formula	symmetry	case	theory	remark	result
HfTe4	P4/mcc, #124	-	r²SCAN	-	volume 32.4 Å³ per atom
TlMnUS3	Cmcm, #63	-	r²SCAN	-	field gradient Vzz (Tl) 4.52 ×10²¹ V/m²; field gradient's asymmetry (Tl) 0.58; field gradient Vzz (Mn) -4.69 ×10²¹ V/m²; field gradient's asymmetry (Mn) 0.41; quadrupole coupling size (Mn) 37.4 MHz; highest NQR line (Mn) 10.9 MHz
CaBi2O4	C2/m	-	GGA-PBEsol	-	static dielectric constant 27.0
Cu2FeBr4	I-42m, #121	-	LDA	-	volume 22.1 Å³ per atom
MgRuSbO6	P4_2nm, #102	-	r²SCAN	-	shear modulus 92.4 GPa; Young's modulus 239 GPa; Poisson ratio 0.29; density 5.77 g/cm³; hydrostatic bulk modulus 189 GPa; universal anisotropy index 2.2
Co7Pt6(01-15) surface	R-3m, #166	-	r²SCAN	-	surface energy 2.06 J/m²
Ti2SnO6	P-31m, #162	-	r2SCANh	-	electronic permittivity 5.24; lowest optical vibration at Γ -25 cm⁻¹; highest vibration at Γ, with the longitudinal shift 790 cm⁻¹
Pt2P	Cmc21	-	r²SCAN	-	mean Bader basin volume (Pt) 17.0 Å³; mean Bader basin volume (P) 12.1 Å³
Hf5Mn4Zn	P4/mmm, #123	-	r²SCAN	-	states at the Fermi level 0.86 per eV per atom
Li4InTaO6	C2, #5	-	r²SCAN	-	energy above hull 47 meV/atom; cohesive energy 5.22 eV/atom; density 5.84 g/cm³; formation energy with spin-orbit coupling -2.409 eV/atom
NiCoF4	Cmmm, #65	-	r2SCAN+U	-	rms displacement along one axis at 0 K (Ni) 0.040 Å; rms displacement along one axis at 0 K (Co) 0.041 Å; rms displacement along one axis at 0 K (F) 0.062 Å
cubic diamond (carbon)	-	O–As defect pair (O_{C}–As_{C})	r²SCAN	As_C–O_C(0) has rearranged away from the named sites	binding energy (positive if they attract) (As_C(+1) + O_C(-1) → As_C–O_C(0)) 3.67 eV